Calculated properties

When L11 CoPt in R-3m (double counting: fixed, bands: r2scan, kelvin: 600) is calculated with r²SCAN+DMFT at 600 K with a fixed double counting, paramagnetic, with an assumed rate for phonons, the DMFT resistivity at 600 K is 28 μΩ-cm.